DFT results

When InGa4I5 (Immm) is calculated with r2SCAN+rVV10, the unit-cell volume is 711.0 Å³ and the number of formula units Z is 2.
We ran r2SCAN+U on Ag3MnF7 (Cm) and found that its unit-cell volume is 304.7 Å³, its number of atoms in the cell is 22 and its volume per atom is 13.85 Å³.
When WPd2 (Immm) is calculated with DFT (LDA), the unit-cell volume (Z = 2) is 85.62 Å³.
When InAlB<sub>2</sub>P<sub>4</sub> (#6) is calculated with DFT (LDA), the unit-cell volume is 131.8 Å³ and the number of formula units Z is 1.
We ran DFT-PBE on MgZnGe<sub>2</sub>O<sub>6</sub> (#146) and found that its unit-cell volume (hexagonal axes) is 306.5 Å³, its number of formula units Z is 3 and its volume per atom is 10.22 Å³.
When titanium ruthenium oxide (TiRu<sub>3</sub>O<sub>8</sub>) (#10) is calculated with SevenNet-l3i5 (machine-learned potential), the unit-cell volume (Z = 1) is 128.9 Å³.
When CoS2 (Pa-3) is calculated with AM05, the unit-cell volume (12 atoms) is 155.5 Å³ and the volume per atom is 12.96 Å³.
When manganese gallium aluminum oxide (MnGa<sub>14</sub>AlO<sub>24</sub>) (#1) is calculated with DFT-r2SCAN, the unit-cell volume is 418.4 Å³ and the number of atoms in the cell is 40.
When Al<sub>4</sub>PAs<sub>2</sub>Sb (#6) is calculated with PET-MAD-S 1.6 (machine-learned potential), the unit-cell volume is 190.9 Å³, the number of formula units Z is 1 and the volume per atom is 23.87 Å³.
We ran DFT-r2SCAN on cadmium platinum fluoride (CdPtF<sub>6</sub>) (#163) and found that its unit-cell volume (Z = 2) is 219.7 Å³.
When InSb (P4/mmm) is calculated with DFT-PBE, the unit-cell volume is 55.58 Å³ and the number of atoms in the cell is 2.
When intermetallic Cu<sub>4</sub>Al<sub>3</sub> (#166) is calculated with EAM (force field), the unit-cell volume (hexagonal axes, 21 atoms) is 280.4 Å³.